Crystal & Symmetry & Functional & Unit cell volume (hexagonal axes, Z = 3) [Å³] \\
\hline
Cd2AlBiO6 & R3, rhombohedral & HSE & 371.2 \\